r2SCAN run on AlZn2Zr3N (Fd-3m, #227) (remark: the magnetic order is undecided) finished: total spin moment = 0.4 μB/formula unit
r²SCAN+rVV10 run on HfNbTe4 (P2/m) finished: total spin moment = 0.00 μB/formula unit
r²SCAN+U run on Ni2ZnO4 (I4_1/a, #88) finished: total spin moment = 2.00 μB/formula unit
r²SCAN+U run on TaCu16La7O32 (P2, #3) (remark: the magnetic order is undecided) finished: total spin moment = 10.00 μB/formula unit